Formula  Symmetry  Method  Result
SrTl2Sn  P4/mmm  r2SCAN  unit-cell volume 119.3 Å³; number of atoms in the cell 4
LiTiVO4  P4_322  r2SCAN+U  unit-cell volume (28 atoms) 292.9 Å³
CaBiN  Pmmn  r2SCAN  unit-cell volume 131.2 Å³; number of formula units Z 2
Cu2Ru3O8  C2/m  r2SCAN  unit-cell volume 281.3 Å³; number of atoms in the cell 26
K2NbO3F  I4mm  SevenNet-0 (machine-learned potential)  unit-cell volume 225.0 Å³; number of formula units Z 2
Cu2Te2S  C2/m  SOGGA  unit-cell volume (Z = 4) 430.8 Å³
ZrPt2Se6  P-3m1  rev-vdW-DF2  unit-cell volume 205.6 Å³; number of formula units Z 1
TiAuAg2  I4/mmm  PBEsol  unit-cell volume 131.2 Å³; number of formula units Z 2
TaWRu4Rh2  P4/mmm  LDA  unit-cell volume (8 atoms) 111.0 Å³
RbLiSb2O6  P-31m  r2SCAN+rVV10  unit-cell volume 157.5 Å³; number of formula units Z 1; volume per atom 15.75 Å³
Ge7S2Se5  Immm  PBE  unit-cell volume (28 atoms) 614.7 Å³
La2Zr2N3  C2/m  r2SCAN  unit-cell volume 247.7 Å³; number of formula units Z 2; volume per atom 17.69 Å³